DFT results

Task: estimate the r2SCAN meta-GGA result for FeSiP6 (space group C2/m).
Answer: colour parameter L* 73, CIELAB red-green coordinate a* 0.00, color parameter b* -2 and C* (CIELAB color) 2

Q: What does r2SCAN meta-GGA give for ZnAuMg (space group P-62m)?
A: The colour parameter L* is 93, the CIELAB red-green coordinate a* is 0.00, the color parameter b* is 0.00 and the C* (CIELAB color) is 0.00.

Q: What does r2SCAN meta-GGA give for In4AgRh3 (space group R-3m)?
A: The colour parameter L* is 71, the CIELAB red-green coordinate a* is 4, the color parameter b* is 7 and the C* (CIELAB color) is 8.

Q: What does r2SCAN meta-GGA give for Ir2Mg3Si (space group Fd-3m)?
A: The colour parameter L* is 75, the CIELAB red-green coordinate a* is 4, the color parameter b* is 0.00 and the C* (CIELAB color) is 4.

Task: estimate the r2SCAN meta-GGA result for GaIrFe2 (space group F-43m).
Answer: colour parameter L* 81, CIELAB red-green coordinate a* -3, color parameter b* 16 and C* (CIELAB color) 16

Q: What does r2SCAN meta-GGA give for CaPdGa5 (space group P4/mmm)?
A: The colour parameter L* is 88, the CIELAB red-green coordinate a* is -3, the color parameter b* is 5 and the C* (CIELAB color) is 6.

Q: What does r2SCAN meta-GGA give for MoTi2Si6 (space group C222)?
A: The colour parameter L* is 75, the CIELAB red-green coordinate a* is -4, the color parameter b* is 0.00 and the C* (CIELAB color) is 4.

Task: estimate the r2SCAN meta-GGA result for Zr3CBiN (space group P-3m1).
Answer: colour parameter L* 83, CIELAB red-green coordinate a* 0.00, color parameter b* 14 and C* (CIELAB color) 14

Q: What does r2SCAN meta-GGA give for InAu12Ag3 (space group P-6m2)?
A: The colour parameter L* is 89, the CIELAB red-green coordinate a* is 4, the color parameter b* is 18 and the C* (CIELAB color) is 19.

Task: estimate the r2SCAN meta-GGA result for GaY6Si2 (space group Immm).
Answer: colour parameter L* 76, CIELAB red-green coordinate a* 2, color parameter b* 1 and C* (CIELAB color) 2

Task: estimate the r2SCAN meta-GGA result for AlNi2Si (space group P4/mmm).
Answer: colour parameter L* 78, CIELAB red-green coordinate a* -1, color parameter b* 1 and C* (CIELAB color) 1

Task: estimate the r2SCAN meta-GGA result for Nb2WMo (space group F-43m).
Answer: colour parameter L* 81, CIELAB red-green coordinate a* 1, color parameter b* 0.00 and C* (CIELAB color) 1

Task: estimate the r2SCAN meta-GGA result for ZnSiP (space group C2/m).
Answer: colour parameter L* 66, CIELAB red-green coordinate a* 1, color parameter b* -6 and C* (CIELAB color) 6

Task: estimate the r2SCAN meta-GGA result for In4RhBa (space group Cmcm).
Answer: colour parameter L* 83, CIELAB red-green coordinate a* 0.00, color parameter b* 5 and C* (CIELAB color) 5

Q: What does r2SCAN meta-GGA give for Mg2Zr2GaAl (space group P-6m2)?
A: The colour parameter L* is 76, the CIELAB red-green coordinate a* is 1, the color parameter b* is -1 and the C* (CIELAB color) is 1.

Task: estimate the r2SCAN+rVV10 result for Bi2GaLa (space group P6/mmm).
Answer: colour parameter L* 77, CIELAB red-green coordinate a* 3, color parameter b* 4 and C* (CIELAB color) 5

Q: What does r2SCAN meta-GGA give for ZnAg3Y2 (space group Pmm2)?
A: The colour parameter L* is 87, the CIELAB red-green coordinate a* is -3, the color parameter b* is 19 and the C* (CIELAB color) is 19.

Q: What does r2SCAN meta-GGA give for Al2Mo3W3 (space group R32)?
A: The colour parameter L* is 81, the CIELAB red-green coordinate a* is -1, the color parameter b* is 2 and the C* (CIELAB color) is 2.

Task: estimate the r2SCAN meta-GGA result for GaRh2Sc (space group Fm-3m).
Answer: colour parameter L* 74, CIELAB red-green coordinate a* 9, color parameter b* 7 and C* (CIELAB color) 11

Task: estimate the r2SCAN meta-GGA result for GaZnNi2 (space group Fm-3m).
Answer: colour parameter L* 75, CIELAB red-green coordinate a* -3, color parameter b* 19 and C* (CIELAB color) 19

Task: estimate the r2SCAN meta-GGA result for Rh2CoFe (space group P4/mmm).
Answer: colour parameter L* 80, CIELAB red-green coordinate a* 2, color parameter b* -3 and C* (CIELAB color) 4

Q: What does r2SCAN meta-GGA give for Sc8As3PTe4 (space group R-3m)?
A: The colour parameter L* is 64, the CIELAB red-green coordinate a* is 1, the color parameter b* is 0.00 and the C* (CIELAB color) is 1.

Q: What does r2SCAN meta-GGA give for Rh4IrIn5 (space group P4/mmm)?
A: The colour parameter L* is 74, the CIELAB red-green coordinate a* is 0.00, the color parameter b* is 3 and the C* (CIELAB color) is 3.

Task: estimate the r2SCAN meta-GGA result for Am2O2Cl (space group P-3m1).
Answer: colour parameter L* 47, color parameter b* -3 and C* (CIELAB color) 3

Task: estimate the r2SCAN+rVV10 result for Y8Ge3PSe3 (space group R-3m).
Answer: colour parameter L* 66, CIELAB red-green coordinate a* 4, color parameter b* 4 and C* (CIELAB color) 6

Q: What does r2SCAN meta-GGA give for W3Nb2B2 (space group C2/m)?
A: The colour parameter L* is 79, the CIELAB red-green coordinate a* is 1, the color parameter b* is 3 and the C* (CIELAB color) is 3.

Q: What does r2SCAN meta-GGA give for C14 Laves phase Tc2Zr?
A: The colour parameter L* is 83, the CIELAB red-green coordinate a* is 3, the color parameter b* is 2 and the C* (CIELAB color) is 3.

Q: What does r2SCAN meta-GGA give for PtRh2Mg3 (space group P-3m1)?
A: The colour parameter L* is 83, the CIELAB red-green coordinate a* is -1, the color parameter b* is 6 and the C* (CIELAB color) is 6.

Q: What does r2SCAN meta-GGA give for AgMg2Ba (space group Cmcm)?
A: The colour parameter L* is 83, the CIELAB red-green coordinate a* is -4, the color parameter b* is -8 and the C* (CIELAB color) is 9.

Task: estimate the r2SCAN meta-GGA result for Zn5Au2La (space group Immm).
Answer: colour parameter L* 87, CIELAB red-green coordinate a* -2, color parameter b* 5 and C* (CIELAB color) 5

Q: What does r2SCAN meta-GGA give for InIrRuSc (space group Pmmm)?
A: The colour parameter L* is 75, the CIELAB red-green coordinate a* is -1, the color parameter b* is 4 and the C* (CIELAB color) is 4.

Q: What does r2SCAN meta-GGA give for NbTa10 (space group C2/m)?
A: The colour parameter L* is 69, the CIELAB red-green coordinate a* is 12 and the C* (CIELAB color) is 13.